We ran GGA-PBEsol on Mn3Pd2Ni (space group Imma) and found that its cell volume V (24 atoms) is 325.9 Å³ and its volume per atom is 13.58 Å³. We ran r2SCAN+rVV10 on AlGe2VO8 (space group Cmmm) and found that its cell volume (24 atoms) is 222.0 Å³. We ran OFR2 on spinel TiS2 and found that its cell volume V is 914.2 Å³, its number of formula units Z is 16 and its volume per atom is 19.05 Å³. When BaSb4O6 (space group P4/mmm) is calculated with MACE-MPA-0 (machine-learned potential), the unit-cell volume is 181.9 Å³ and the number of atoms in the cell is 11. We ran r2SCAN+D4 on Li2ZnSiS4 (space group I-4) and found that its cell volume (Z = 2) is 305.5 Å³. When Li2Ag4S3 (space group P-3m1) is calculated with PBE+D3(BJ), the unit-cell volume (Z = 1) is 155.0 Å³. We ran GGA-PBEsol on K2MnF4 (space group Fmmm) and found that its unit cell volume is 457.2 Å³ and its number of formula units Z is 4. When Pb2ZrTiO6 (space group Pmm2) is calculated with LDA, the unit cell volume (10 atoms) is 131.6 Å³. We ran r2SCAN+U on K2NaCo2F7 (space group C2) and found that its unit-cell volume (Z = 2) is 343.9 Å³. When CaAg2Se2 (space group P-3m1) is calculated with r²SCAN, the unit cell volume is 115.8 Å³ and the number of atoms in the cell is 5. When Al3PAsSb (space group Imm2) is calculated with PBE+D3, the unit cell volume (Z = 2) is 294.4 Å³. When Ba3Ti2S6 (space group I4/mmm) is calculated with GGA-PBEsol, the cell volume V is 540.2 Å³, the number of atoms in the cell is 22 and the volume per atom is 24.55 Å³. We ran r²SCAN on B2 FeAl and found that its cell volume is 23.13 Å³, its number of atoms in the cell is 2 and its volume per atom is 11.56 Å³. We ran LAK on B2PSb (space group R3m) and found that its cell volume V (hexagonal axes) is 182.8 Å³ and its number of atoms in the cell is 12. When Tm4FeSbO10 (space group Pm) is calculated with r2SCAN+U, the unit cell volume (64 atoms) is 799.4 Å³. When Sn6Ge2SSe5Te2 (space group Pm) is calculated with r²SCAN, the conventional cell volume (16 atoms) is 456.1 Å³. We ran GGA-PBEsol on HfN (space group P63/mmc) and found that its cell volume V (Z = 2) is 45.33 Å³ and its volume per atom is 11.33 Å³. When Sc2YN3 (space group I4/mmm) is calculated with GGA-PBEsol, the unit cell volume (Z = 2) is 147.8 Å³. When Nb3W3Al2 (space group Pmm2) is calculated with PET-MAD-S 1.6 (machine-learned potential), the volume of the unit cell (8 atoms) is 130.4 Å³. When Au2Ag7Ga2 (space group C2/m) is calculated with MACE-MPA-0 (machine-learned potential), the volume of the unit cell (22 atoms) is 398.3 Å³. We ran HSE06 on SrLi2Cu (space group Cmcm) and found that its unit cell volume is 401.6 Å³ and its number of formula units Z is 4. When LiOsO3 (space group Pnnm) is calculated with r²SCAN, the unit cell volume is 195.4 Å³ and the number of formula units Z is 4. We ran GGA-PBEsol on Cs2ZnH4 (space group I4/mmm) and found that its unit cell volume (Z = 2) is 243.8 Å³. When CdTiTeO6 (space group P312) is calculated with MS0, the unit cell volume (Z = 1) is 112.9 Å³ and the volume per atom is 12.55 Å³. When YSc4AlN6 (space group Cm) is calculated with PET-OMat-S (machine-learned potential), the unit cell volume (24 atoms) is 280.8 Å³. We ran LDA on MgYAlGe2 (space group P3m1) and found that its volume of the conventional unit cell is 104.3 Å³, its number of formula units Z is 1 and its volume per atom is 20.85 Å³. We ran PET-OMAD-S (machine-learned potential) on ordered SnHf0.5Ti0.5O3 (space group Fm-3m) and found that its unit cell volume is 509.6 Å³, its number of atoms in the cell is 40 and its volume per atom is 12.74 Å³. When YAlO3 (space group P63cm) is calculated with MACE-MPA-0 (machine-learned potential), the conventional cell volume (30 atoms) is 360.2 Å³. We ran r²SCAN on LiRh2Al3 (space group P-3m1) and found that its volume of the conventional unit cell (Z = 1) is 79.92 Å³. When GaNbSe4 (space group P2/m) is calculated with PBE+D3(BJ), the volume of the unit cell (6 atoms) is 132.5 Å³ and the volume per atom is 22.08 Å³. We ran GGA-PBE on CsCl-type LiCl and found that its volume of the unit cell is 35.18 Å³, its number of formula units Z is 1 and its volume per atom is 17.59 Å³. We ran r2SCAN+rVV10 on rock salt ScBi and found that its conventional cell volume (Z = 4) is 214.2 Å³.